Crystal  Symmetry  Method  Polarization anisotropy of the absorption onset [eV]  High-frequency dielectric constant ε_∞ in the independent-particle approximation  Maximum theoretical power conversion efficiency (PCE) of a solar absorber layer 500 nm thick [%]  Optical absorption coefficient α at 589 nm [per μm]  experimental value
orthorhombic Ga2Se3  Imm2  r²SCAN with independent particles and HSE06's gap  0.89  7.20  20.3  1.26  Ga2Se3 (phase not stated): electronic permittivity 8.9
Ga2SnS3  P3m1  r²SCAN+rVV10 with independent particles and HSE06's gap  0.54  6.65  6.9  0.00  -
Cd₂Zn₂TeSe₃  C2  r²SCAN with independent particles and HSE06's gap  0.07  6.50  24.9  3.53  -